According to r2SCAN+rVV10, monoclinic C6H12N2O8S3Zn (space group P21) has an energy spacing of the two uppermost valence bands of 0.00 eV.

At the r2SCAN meta-GGA level, Na2TbMoO4(PO4) (space group Ibca) shows an energy spacing of the two uppermost valence bands of 0.00 eV.

According to r2SCAN meta-GGA, Na(N2H4)2(BH4) (space group Cc) has an energy spacing of the two uppermost valence bands of 0.00 eV.

At the r2SCAN meta-GGA level, orthorhombic O12 Rb1 Ta3 Te2 (space group Pbcm) shows an energy spacing of the two uppermost valence bands of 0.00 eV.

At the r2SCAN+rVV10 level, orthorhombic barium titanium sulfide (Ba3Ti2S7) (space group Cmmm) shows an energy spacing of the two uppermost valence bands of 0.00 eV.

According to r2SCAN meta-GGA, rhombohedral potassium bismuth scandium oxide (K4BiSc3O8) (space group R-3m) has an energy spacing of the two uppermost valence bands of 1.52 eV.

At the r2SCAN meta-GGA level, CsNF6 (space group R-3m) shows an energy spacing of the two uppermost valence bands of 0.00 eV.

According to r2SCAN+rVV10, monoclinic C11H14N2O (space group C2/c) has an energy spacing of the two uppermost valence bands of 0.00 eV.

At the r2SCAN meta-GGA level, monoclinic Hg2 K2 O6 Te1 (space group C2/m) shows an energy spacing of the two uppermost valence bands of 0.41 eV.

At the r2SCAN+rVV10 level, cubic Cl6 K2 Si1 (space group Fm-3m) shows an energy spacing of the two uppermost valence bands of 0.00 eV.

According to r2SCAN meta-GGA, orthorhombic Mg1 Na2 O4 Si1 (space group Pna21) has an energy spacing of the two uppermost valence bands of 0.00 eV.

At the r2SCAN meta-GGA level, tetragonal Ba-Ir-In-Sn compound BaIr4In2Sn4 (space group I-42m) shows an energy spacing of the two uppermost valence bands of 0.34 eV.